compound & symmetry & method & remark & result \\
\hline
Fm$\bar{3}$m Al (111)/R$\bar{3}$ CaSnO$_{3}$ (0001) interface & - & r2SCAN+rVV10 with HSE06 band edges & this method failed a lab check: a barrier's change between two metals on one substrate & electron barrier 0.102 eV; hole barrier 4.70 eV \\
12H-Na$_{2}$Ba$_{6}$Cr$_{2}$Ru$_{2}$O$_{17}$ & - & DFT (r2SCAN) & - & elastic constant (C11) 132 GPa; elastic constant (C12) 53.6 GPa; elastic constant (C13) 46.2 GPa; elastic constant (C33) 166 GPa; elastic constant (C44) 35.1 GPa \\
tetragonal Bi$_{4}$Ti$_{3}$O$_{12}$ & - & r2SCAN + SOC & - & undoped Seebeck coefficient (900 K) -278 μV/K \\
L12 NbZn$_{3}$(111) surface & Pm$\bar{3}$m & DFT (PBEsol) & - & work function 4.1 eV \\
In2PbBr6 & R3 & DFT (PBEsol) & - & volume 33 Å³/atom \\
monoclinic Sc$_{4}$Zn$_{2}$In$_{5}$ & P2/m & DFT (r2SCAN) & - & states at the Fermi level per eV per atom of its element (Sc 3d) 1.11; states at the Fermi level per eV per atom of its element (Zn 3d) 0.022; states at the Fermi level per eV per atom of its element (In 5s) 0.033; states at the Fermi level per eV per atom of its element (In 5p) 0.30 \\
Si–La–Hf–O glass (17.5 at.% Si, 10.5 at.% La, 7 at.% Hf and 64.9 at.% O) & - & r2SCAN+rVV10 & a learned potential made the glass & harmonic heat capacity (500 K) 0.497 J/(g K); harmonic heat capacity (600 K) 0.520 J/(g K) \\
triclinic C$_{14}$H$_{12}$F$_{2}$N$_{2}$O$_{3}$ & P$\bar{1}$ & hybrid DFT (HSE06) & - & calculated band gap 4.2 eV \\